| compound | symmetry | theory | electron–phonon coupling constant times mean square phonon energy in r2SCAN [meV²] | ω_log (r2SCAN) [meV] |
|---|---|---|---|---|
| LuPtSn intermetallic | P-62m | r2SCAN meta-GGA | 30 | 8.5 |